hybrid DFT (HSE06) predicts that CdIn4P4Se (R3m) has a unit cell volume (hexagonal axes) of 788.6 Å³ and a number of atoms in the cell of 30. DFT (PBE) gives W (Fm-3m) a conventional cell volume of 65.93 Å³ and a number of atoms in the cell of 4. DFT (r2SCAN) gives Cd3SSeTe (Imm2) a unit-cell volume (12 atoms) of 355.4 Å³. Tersoff (force field) predicts that ordered Ge0.25Si0.75 (P2/m) has a unit cell volume of 165.1 Å³ and a number of atoms in the cell of 8. DFT (PBEsol) predicts that KS2Tl (I4/mcm) has a volume of the conventional unit cell of 408.1 Å³ and a number of formula units Z of 4. DFT (r2SCAN) gives BeLiP (P4/nmm) a conventional cell volume (Z = 2) of 78.12 Å³. DFT (r2SCAN) predicts that HfRh2Pd (P4/mmm) has a unit cell volume (4 atoms) of 60.96 Å³. DFT (r2SCAN) predicts that As2O7Zr (C2/c) has a volume of the conventional unit cell of 570.8 Å³ and a number of formula units Z of 4. DFT (r2SCAN) predicts that N7Zr8 (C2/m) has a unit-cell volume (30 atoms) of 386.7 Å³. DFT (r2SCAN) predicts that SrIrTlH6 (F-43m) has a unit-cell volume (Z = 4) of 477.4 Å³. PET-OMat-S (machine-learned potential) gives GaLiSTe (Pm) (remark: doubtful: the cell's symmetry or starting geometry may have kept it from a lower structure) a unit cell volume of 207.6 Å³, a number of atoms in the cell of 8 and a volume per atom of 25.95 Å³. DFT (r2SCAN) gives AlMo3 (Immm) a volume of the conventional unit cell (Z = 2) of 122.9 Å³. DFT (PBE) gives Be11Cu6Y2 (R-3m) a volume of the unit cell (hexagonal axes) of 646.9 Å³ and a number of atoms in the cell of 57. r2SCAN+rVV10 gives Cu2S2SeSn (Cmc2_1) a cell volume V of 497.5 Å³ and a number of formula units Z of 4. r2SCAN+rVV10 gives AsBO3Se (P3_1) a unit cell volume of 313.9 Å³, a number of atoms in the cell of 18 and a volume per atom of 17.44 Å³. PBE+D3 predicts that calcite CaCO3 (R-3c) has a cell volume V (hexagonal axes, Z = 6) of 370.8 Å³. r2SCAN+D3(BJ) predicts that Ca4TeSeF4 (Cmmm) has a unit cell volume of 364.3 Å³ and a number of formula units Z of 2. rVV10 predicts that Pd3V2S8 (P-3m1) has a volume of the conventional unit cell of 299.1 Å³ and a number of atoms in the cell of 13. SevenNet-l3i5 (machine-learned potential) gives Hf2WSi2 (P4/mbm) a cell volume of 167.9 Å³, a number of atoms in the cell of 10 and a volume per atom of 16.79 Å³. r2SCAN+U predicts that Ce2BrCl5 (Pm) has a cell volume of 217.6 Å³, a number of atoms in the cell of 8 and a volume per atom of 27.20 Å³. DFT (PBE) gives BaFeH6Sr (F-43m) a conventional cell volume of 454.8 Å³, a number of atoms in the cell of 36 and a volume per atom of 12.63 Å³. hybrid DFT (HSE06) gives ordered Hf0.5Zr0.5Ti2MoC3 (Pm) a unit cell volume of 168.4 Å³ and a number of atoms in the cell of 14. DFT (r2SCAN) gives AlSc2Y (P4mm) a cell volume V (4 atoms) of 97.41 Å³. DFT (PBE) gives B1 HNa a unit cell volume (Z = 4) of 114.5 Å³ and a volume per atom of 14.31 Å³. DFT (PBEsol) predicts that chalcopyrite N2SnZn has a unit cell volume of 214.3 Å³ and a number of formula units Z of 4. hybrid DFT (HSE06) gives Ag2SiTe3 (Cc) a unit cell volume of 732.7 Å³ and a number of formula units Z of 4. DFT (r2SCAN) gives CdMg2Te3 (Cc) a unit-cell volume (24 atoms) of 822.0 Å³. optB88-vdW gives CdI2-type NiTe2 a unit cell volume of 70.79 Å³ and a number of formula units Z of 1. DFT (PBEsol) predicts that Br2CsIPb (P4/mmm) has a cell volume of 217.3 Å³ and a number of formula units Z of 1. DFT (r2SCAN) predicts that MnOsScV (F-43m) (remark: doubtful) has a unit cell volume of 244.3 Å³ and a number of atoms in the cell of 16. DFT (r2SCAN) predicts that CoRu2Sn (Fm-3m) (remark: doubtful) has a cell volume V (16 atoms) of 236.7 Å³. DFT (r2SCAN) predicts that H3LiNi (Pm-3m) has a unit cell volume of 33.15 Å³ and a number of formula units Z of 1.